Computed values

r2SCAN gives a random alloy of BP0.631As0.369 [F-43m] an atomic volume of 12.4 Å³/atom.